{"formula": "intermetallic MgFeRh₂", "sg": "Fm3̄m", "xc": "r²SCAN", "ρ [g cm⁻³]": 8.56, "formation energy with respect to competing phases [meV per atom]": 14, "cohesive energy per atom [eV per atom]": 4.71, "density of states at the Fermi level [per eV per atom]": 0.44}
{"formula": "Ge₂Ga₂O₅", "sg": "P3̄m1", "xc": "rVV10", "remark": "without LO-TO splitting", "highest Γ-point phonon frequency [cm⁻¹]": 472}
{"formula": "Nb3BeB5", "sg": "P-62m", "xc": "GGA-PBE", "volume per atom [Å3/atom]": 9.5}
{"formula": "TiSiC₂", "sg": "P3m1", "case": "+2% uniaxial strain along [1-100]", "xc": "PBEsol0", "computed lowest direct bandgap [eV]": 2.309}
{"formula": "ordered K₀.₅Na₀.₅MgAs", "sg": "P4mm", "case": "+1.5% biaxial strain in the (100) plane", "xc": "GGA-PBEsol", "volume per atom [Å3/atom]": 25.3}
{"formula": "gallium arsenide", "case": "+4.5% biaxial strain in the (001) plane, other dimensions held", "xc": "CHGNet 0.3.0+D3(BJ) (machine-learned potential)", "strain energy per atom [meV per atom]": 24.16, "average in-plane stress (tensile positive) [GPa]": 3.102}
{"formula": "lutetium gold oxide (LuAuO₂)", "sg": "P6₃/mmc", "xc": "r²SCAN", "hole effective mass in the heaviest direction [mₑ]": 5.84, "VB1–VB2 splitting at the VBM [eV]": 0.18, "minimum energy separation to the next conduction band for states near the CBM [eV]": 0.87, "smallest energy separation to the next band among states near the valence band maximum [eV]": 0.00, "heavier-carrier mean m* [mₑ]": 0.92, "⟨m*⟩(heavier carrier)/⟨m*⟩(lighter carrier)": 1.44}
{"formula": "cesium tin bismuth arsenide (Cs₄Sn₂Bi₃As)", "sg": "Cm", "xc": "r²SCAN", "formation energy [eV per atom]": -0.47}
{"formula": "KBaCo2O6", "sg": "Pmc21", "xc": "r²SCAN", "computed smallest direct gap [eV]": 0.41}
{"formula": "ditantalum silicide", "sg": "I4/mcm", "xc": "GGA-PBEsol", "formation energy [eV per atom]": -0.60, "expt.": "formation enthalpy -29.3 kcal/mol (298 K)"}
{"formula": "ordered Mg₂.₅Cd₀.₅TeO₆", "sg": "P1", "xc": "r²SCAN", "net magnetic moment μ [Bohr magnetons per atom]": 0.00}
{"formula": "AgGaSeTe", "sg": "Cc", "case": "+2.4% biaxial strain in the (001) plane", "xc": "HSE06@PBE", "computed E_gap [eV]": 1.09}